Computed values

Formula  Symmetry  Theory  Result
CsSnSbS$_3$  #11  r2SCAN+rVV10  mean Bader charge (Cs) 0.80 e; mean Bader charge (Sn) 1.06 e; mean Bader charge (Sb) 1.16 e; mean Bader charge (S) -1.01 e
Sc3Nb2WC6  C2/m  r2SCAN meta-GGA  mean Bader charge (Sc) 1.72 e; mean Bader charge (Nb) 1.94 e; mean Bader charge (W) 1.85 e; mean Bader charge (C) -1.81 e
Sr$_2$PtInO$_6$  #14  r2SCAN meta-GGA  mean Bader charge (Sr) 1.63 e; mean Bader charge (Pt) 1.80 e; mean Bader charge (In) 1.99 e; mean Bader charge (O) -1.17 e
RbNa$_2$BS$_3$  #59  r2SCAN+rVV10  mean Bader charge (Rb) 0.84 e; mean Bader charge (Na) 0.85 e; mean Bader charge (B) 1.74 e; mean Bader charge (S) -1.43 e
MgNiIrZn  #216  r2SCAN meta-GGA  mean Bader charge (Mg) 1.60 e; mean Bader charge (Ni) -0.33 e; mean Bader charge (Ir) -1.59 e; mean Bader charge (Zn) 0.32 e
CuTi$_4$Se$_8$  #216  r2SCAN meta-GGA  mean Bader charge (Cu) 0.48 e; mean Bader charge (Ti) 1.71 e; mean Bader charge (Se) -0.91 e
ordered Cd$_{0.2}$Zn$_{0.8}$Te  #156  r2SCAN+rVV10  mean Bader charge (Cd) 0.58 e; mean Bader charge (Zn) 0.61 e; mean Bader charge (Te) -0.60 e
YCuSn  P63/mmc  r2SCAN meta-GGA  mean Bader charge (Y) 1.67 e; mean Bader charge (Cu) -0.57 e; mean Bader charge (Sn) -1.11 e
C16H14N4O6  C2/c  r2SCAN+rVV10  mean Bader charge (C) 0.54 e; mean Bader charge (H) 0.32 e; mean Bader charge (O) -1.26 e; mean Bader charge (N) -1.37 e
ZrPd$_5$In$_4$  #123  r2SCAN meta-GGA  mean Bader charge (Zr) 1.72 e; mean Bader charge (Pd) -0.78 e; mean Bader charge (In) 0.55 e
C11H8N2OPbS  P-1  r2SCAN+rVV10  mean Bader charge (N) -1.39 e; mean Bader charge (H) 0.05 e; mean Bader charge (Pb) 1.38 e; mean Bader charge (C) 0.18 e; mean Bader charge (O) -1.24 e; mean Bader charge (S) 0.16 e
Ba$_2$LaFeO$_5$  #14  r2SCAN+U  mean Bader charge (Ba) 1.55 e; mean Bader charge (La) 2.09 e; mean Bader charge (Fe) 1.71 e; mean Bader charge (O) -1.38 e
Sc$_3$CS$_2$  #71  r2SCAN meta-GGA  mean Bader charge (Sc) 1.72 e; mean Bader charge (C) -2.21 e; mean Bader charge (S) -1.48 e
VFeAlC  #164  r2SCAN meta-GGA  mean Bader charge (V) 1.02 e; mean Bader charge (Fe) 0.13 e; mean Bader charge (Al) 0.30 e; mean Bader charge (C) -1.45 e
La3ScIn4  P4/mmm  r2SCAN meta-GGA  mean Bader charge (La) 1.16 e; mean Bader charge (Sc) 1.37 e; mean Bader charge (In) -1.21 e
CsLu$_5$Se$_8$  #12  r2SCAN+rVV10  mean Bader charge (Cs) 0.84 e; mean Bader charge (Lu) 1.90 e; mean Bader charge (Se) -1.29 e
Y2Ni4Al5  Fmmm  r2SCAN meta-GGA  mean Bader charge (Y) 1.68 e; mean Bader charge (Ni) -2.28 e; mean Bader charge (Al) 1.15 e
Nb$_3$Fe$_8$Cu  #160  r2SCAN meta-GGA  mean Bader charge (Nb) 0.96 e; mean Bader charge (Fe) -0.33 e; mean Bader charge (Cu) -0.22 e
MnGeO  #8  r2SCAN meta-GGA  mean Bader charge (Mn) 1.29 e; mean Bader charge (Ge) -0.01 e; mean Bader charge (O) -1.29 e
LaRu$_2$Al$_3$  #63  r2SCAN meta-GGA  mean Bader charge (La) 1.43 e; mean Bader charge (Ru) -2.74 e; mean Bader charge (Al) 1.35 e
Ba$_2$TiS$_4$  #139  r2SCAN+rVV10  mean Bader charge (Ba) 1.50 e; mean Bader charge (Ti) 1.88 e; mean Bader charge (S) -1.22 e
YNiAl$_4$  #63  r2SCAN meta-GGA  mean Bader charge (Y) 1.51 e; mean Bader charge (Ni) -3.73 e; mean Bader charge (Al) 0.55 e
Ca$_2$Pd$_4$P$_3$  #119  r2SCAN meta-GGA  mean Bader charge (Ca) 1.45 e; mean Bader charge (Pd) -0.33 e; mean Bader charge (P) -0.52 e
TlGeF$_5$  #15  r2SCAN meta-GGA  mean Bader charge (Tl) 0.94 e; mean Bader charge (Ge) 2.80 e; mean Bader charge (F) -0.75 e
TiRu$_6$Si$_5$  #65  r2SCAN meta-GGA  mean Bader charge (Ti) 1.47 e; mean Bader charge (Ru) -0.82 e; mean Bader charge (Si) 0.69 e
Ge3AsP2  C2/m  r2SCAN+rVV10  mean Bader charge (Ge) 0.44 e; mean Bader charge (As) -0.32 e; mean Bader charge (P) -0.50 e
KZnBr3·2H2O  P21/c  r2SCAN meta-GGA  mean Bader charge (K) 0.87 e; mean Bader charge (Zn) 1.10 e; mean Bader charge (O) -1.24 e; mean Bader charge (H) 0.62 e; mean Bader charge (Br) -0.66 e
C$_{10}$H$_{20}$N$_2$O$_3$  #1  r2SCAN+rVV10  mean Bader charge (C) 0.48 e; mean Bader charge (H) 0.08 e; mean Bader charge (O) -1.24 e; mean Bader charge (N) -1.30 e
In₆Mn₆Y  Imm2, #44  r2SCAN meta-GGA  mean Bader charge (Y) 1.59 e; mean Bader charge (Mn) 0.14 e; mean Bader charge (In) -0.41 e
YbAu$_2$  #139  r2SCAN meta-GGA  mean Bader charge (Yb) 1.53 e; mean Bader charge (Au) -0.77 e
Ag(XeF$_2$)$_2$(PF$_6$)  #140  r2SCAN+rVV10  mean Bader charge (Ag) 0.99 e; mean Bader charge (P) 3.99 e; mean Bader charge (Xe) 1.21 e; mean Bader charge (F) -0.74 e
CaPdAl$_3$  #107  r2SCAN meta-GGA  mean Bader charge (Ca) 1.39 e; mean Bader charge (Pd) -2.80 e; mean Bader charge (Al) 0.47 e